Simulation summary

| crystal | symmetry | system | theory | result |
|---|---|---|---|---|
| K2Na3H5 | C2/m, No. 12 | - | r2SCAN | minimum optical phonon frequency ω_min at the Γ point (imaginary modes negative) 83.96 cm^-1; average high-frequency dielectric constant 2.742; orientationally averaged refractive index in the long-wavelength limit 1.656 |
| K2CdCl2Br2 | I4/mmm | - | PET-OMat-S+D3(BJ) (machine-learned potential) | minimum optical phonon frequency ω_min at the Γ point (imaginary modes negative) 33.72 cm^-1 |
| SrAl2P2 | P63/mmc | - | PBEsol | minimum optical phonon frequency ω_min at the Γ point (imaginary modes negative) 52.04 cm^-1; threshold energy for strong absorption (10 per micrometer) 1.801 eV; reflectivity at 589 nm 37.63 %; refractive index n (λ = 589 nm) 4.068; optical extinction coefficient at a wavelength of 589 nm 0.635; refractive index n (λ = 193 nm) 1.014 |
| WPtRu | P4/nmm | - | PBEsol | minimum optical phonon frequency ω_min at the Γ point (imaginary modes negative) 52.53 cm^-1 |
| aluminum monoselenide (AlSe) | - | 2D form, in-plane strain: +1%, biaxial | rev-vdW-DF2 | minimum optical phonon frequency ω_min at the Γ point (imaginary modes negative) 60.07 cm^-1 |
| silver cadmium iodide (Ag2CdI4) | I-42m, No. 121 | - | HSE06 | minimum optical phonon frequency ω_min at the Γ point (imaginary modes negative) 29.97 cm^-1 |
| CaNi2GeSi | P4/nmm, No. 129 | - | HISS | minimum optical phonon frequency ω_min at the Γ point (imaginary modes negative) 89.27 cm^-1 |
| RhAg2 | I4/mmm | - | PBEsol | minimum optical phonon frequency ω_min at the Γ point (imaginary modes negative) 103.4 cm^-1 |